| Crystal | Symmetry | System | Theory | Remark | Result |
|---|---|---|---|---|---|
| Au$_2$TiMg | Fm$\bar{3}$m | (110) surface | r²SCAN | - | γ$_{surf}$ 1.27 J m⁻² |
| AlAuRh$_2$ | P4/mmm | - | r²SCAN | - | 4d-projected local density of states at the Fermi level per eV per rhodium atom 0.96; 5d-projected local density of states at the Fermi level per eV per gold atom 0.30; 3p-projected local density of states at the Fermi level per eV per aluminum atom 0.19 |
| orthorhombic phosphorus pentoxide (100)/hexagonal cadmium sulfide (11$\bar{2}$0) | - | - | r2SCAN+rVV10 | - | separation work 0.141 J m⁻²; shortest interatomic distance across the interface 2.60 Å; interface dipole barrier -0.305 eV |
| InBiSe | Pnma | neutral Bi vacancy defect (VBi), Bi-rich | r2SCAN+rVV10 | - | ΔE$_f$ 1.91 eV |
| Bi$_2$Ba$_2$O$_5$ | P2$_1$/c | electrons | r2SCAN with spin–orbit coupling | - | Seebeck coefficient at 600 K and a carrier concentration of 1e+18 cm⁻³ -528 μV K⁻¹; Seebeck coefficient at 600 K and a carrier concentration of 1e+19 cm⁻³ -332 μV K⁻¹; Seebeck coefficient at 600 K and a carrier concentration of 1e+20 cm⁻³ -152 μV K⁻¹; Seebeck coefficient at 600 K and a carrier concentration of 1e+21 cm⁻³ -39 μV K⁻¹ |
| Ge3MoF9 | Cc | - | HSE06 | - | max. abs. magnetic moment per Mo atom (within atomic spheres) 1.69 Bohr magnetons |
| InTlK$_2$Cl$_6$ | R3 | - | r2SCAN+rVV10 | - | ⟨q$_{Bader}$⟩(K) 0.88 e; ⟨q$_{Bader}$⟩(Tl) 0.75 e; ⟨q$_{Bader}$⟩(In) 1.75 e; ⟨q$_{Bader}$⟩(Cl) -0.71 e |
| gold (111)/lithium niobate (11$\bar{2}$0) interface | - | - | r2SCAN+rVV10 | this method failed a lab check: a work of adhesion's change between two substrates | ideal work of separation (W$_{sep}$) 0.590 J m⁻²; W$_{adh}$ (upper limit 2 × metal surface energy) 0.594 J m⁻²; contact angle 121 degrees |
| ditin trisulfide (Sn$_2$S$_3$) | P2$_1$/m | - | r2SCAN with spin–orbit coupling | The undoped crystal's own electrons and holes change the coefficient by 10 μV/K or more up to 10¹⁸ per cm³ at 600 K and up to 10¹⁹ at 900 K, and the second set's often at heavier doping and lower temperature too. Those values, of which some even have their sign reversed, hang on the gap, and on giving electrons and holes the same relaxation time. r2SCAN usually makes a gap too narrow. HSE06 gives these bands a gap of 0.95 eV | largest principal value of the undoped σ/τ tensor at 600 K 0.046 ×10¹⁸ per Ω m s; largest principal value of the undoped σ/τ tensor at 900 K 0.46 ×10¹⁸ per Ω m s; undoped σ/τ along the second-best conducting axis at 300 K 3.8e-05 ×10¹⁸ per Ω m s; undoped σ/τ along the second-best conducting axis at 600 K 0.029 ×10¹⁸ per Ω m s; undoped σ/τ along the second-best conducting axis at 900 K 0.37 ×10¹⁸ per Ω m s |
| Ti3VC2P2 | P-3m1 | - | PET-OMat-S (machine-learned potential) | - | bulk elastic modulus 188 GPa |
| C$_{10}$H$_{12}$N$_2$O$_4$S | P$\bar{1}$ | - | r2SCAN+rVV10 | - | elastic constant C$_{45}$ 2.0 GPa; elastic constant C$_{46}$ -1.4 GPa; elastic constant C$_{56}$ -1.3 GPa |
| CuGa2Te4 | Ama2 | - | MACE-MPA-0 (machine-learned potential) | - | formation enthalpy -0.28 eV atom⁻¹ |